Simulation summary

Mn2Co2C (space group P4/mmm) / r2SCAN meta-GGA / volume of the conventional unit cell 56.25 Å³ / number of atoms in the cell 5
Sn2ZrS4Te2 (space group P3m1) / vdW-DF3-opt2 / volume of the conventional unit cell 228.1 Å³ / number of atoms in the cell 9
Gd2Ni2O5 (space group P4/mmm) / r2SCAN+U / volume of the conventional unit cell (Z = 1) 103.9 Å³
Hg3SnF6 (space group P21/c) / r2SCAN meta-GGA / volume of the conventional unit cell 400.6 Å³ / number of formula units Z 2
V2WMo (space group Fm-3m) / r2SCAN meta-GGA / volume of the conventional unit cell 229.6 Å³ / number of formula units Z 4
SrCa2Te3 (space group P-3m1) / PET-OMat-S+D3(BJ) (machine-learned potential) / volume of the conventional unit cell (6 atoms) 197.0 Å³
In4PAsSb2 (space group Pmm2) / PET-OMat-S+D3(BJ) (machine-learned potential) / volume of the conventional unit cell 247.1 Å³ / number of formula units Z 1
TeSbCl (space group P3m1) / MACE-MPA-0+D3(BJ) (machine-learned potential) / volume of the conventional unit cell (3 atoms) 96.00 Å³
Ta3Te4S2 (space group C2/m) / r2SCAN+rVV10 / volume of the conventional unit cell 451.4 Å³ / number of atoms in the cell 18 / volume per atom 25.08 Å³
Sr2Rh2Ni (space group Immm) / PET-OMat-S (machine-learned potential) / volume of the conventional unit cell (Z = 2) 220.2 Å³ / volume per atom 22.02 Å³
Mo (space group Im-3m) / GGA-PBE / volume of the conventional unit cell 31.61 Å³ / number of atoms in the cell 2 / volume per atom 15.80 Å³
Rb3MnH6 (space group Fm-3m) / PET-OMat-S (machine-learned potential) / volume of the conventional unit cell 679.6 Å³ / number of atoms in the cell 40